According to HSE, the N self-interstitial in orthorhombic Zr₃O₃N₂ [Cmcm] (remark: further charges may be stable) has a trap level E_t − E_v (3+/1+) of 1.39 eV, a trap depth E_c − E_t (3+/1+) of 2.69 eV, a trap level E_t − E_v (1+/0) of 1.58 eV, a trap depth E_c − E_t (1+/0) of 2.50 eV, a trap level E_t − E_v (0/1-) of 1.98 eV and a trap depth E_c − E_t (0/1-) of 2.10 eV.
At the r²SCAN level, TeSe3O [P1] shows a mean atomic volume of 28 Å3/atom.